Simulation summary

Q: What does PBEsol give for ScPdPtZn (F$\bar{4}$3m, #216) (remark: without LO-TO splitting)?
A: The top optical phonon is 245 cm-1.

Q: What does HSE06 give for Be$_2$ZnHgS$_4$ (P$\bar{4}$2m, #111) (remark: without LO-TO splitting)?
A: The top optical phonon is 547 cm-1.

Q: What does r2SCAN give for B2NP (R3m) (-0.75% biaxial strain in the (0001) plane) (remark: without LO-TO splitting)?
A: The top optical phonon is 1087 cm-1.

Q: What does r2SCAN give for KCaBN$_2$ (I$\bar{4}$m2, #119) (remark: without LO-TO splitting)?
A: The top optical phonon is 1663 cm-1.